Calculated properties

crystal, symmetry, theory, result
Sb₃AsS₂Se₄, "Cm, monoclinic", r2SCAN+D3(BJ), cell volume (Z = 2) 510.4 Å³; volume per atom 25.52 Å³
tantalum molybdenum arsenide (TaMoAs₄), "P2/m, monoclinic", MACE-MPA-0 (machine-learned potential), volume of the conventional unit cell 211.9 Å³; number of formula units Z 2
Cd₄Te₃S, "Amm2, orthorhombic", MACE-MPA-0 (machine-learned potential), volume of the unit cell 570.3 Å³; number of formula units Z 2
sodium thallium chloride (NaTlCl₂), "R-3m, rhombohedral", r²SCAN, unit-cell volume (hexagonal axes) 326.5 Å³; number of formula units Z 3; volume per atom 27.21 Å³
iron copper phosphide (FeCu₂P₂), "C2/m, monoclinic", r²SCAN, unit-cell volume (Z = 2) 137.5 Å³
YPd7Si2, I4/mmm, r²SCAN, cell volume 321.0 Å³; number of formula units Z 2
dysprosium nickel gallium sulfide (Dy₃NiGaS₇), "P6₃, hexagonal", r²SCAN, volume of the unit cell (24 atoms) 485.8 Å³
BaPS₃, "P2₁/c, monoclinic", GGA-PBE, unit-cell volume 541.4 Å³; number of formula units Z 4
intermetallic HfPdAu, "C2/m, monoclinic", r²SCAN, unit cell volume (12 atoms) 210.7 Å³
tungsten zinc cadmium germanide (W₃Zn₂CdGe₆), "Fmmm, orthorhombic", HSE, unit cell volume 766.8 Å³; number of formula units Z 4
In₄AsBi₃, "R3m, rhombohedral", LDA, conventional cell volume (hexagonal axes) 833.1 Å³; number of atoms in the cell 24; volume per atom 34.71 Å³
defect chalcopyrite ZnIn₂Te₄, -, GGA-PBE, unit-cell volume 499.2 Å³; number of formula units Z 2
intermetallic V₂Pd, "Fmmm, orthorhombic", GGA-PBEsol, volume of the conventional unit cell 164.0 Å³; number of atoms in the cell 12; volume per atom 13.67 Å³
indium gallium antimonide (In₂GaSb₃), "Imm2, orthorhombic", PET-OMAD-S (machine-learned potential), unit cell volume (12 atoms) 389.5 Å³
NiAs-type MnSb, P63/mmc, r²SCAN, unit cell volume (Z = 2) 86.44 Å³
Ti5Re2Mo, Pmm2, HSEsol, volume of the conventional unit cell (8 atoms) 124.3 Å³; volume per atom 15.54 Å³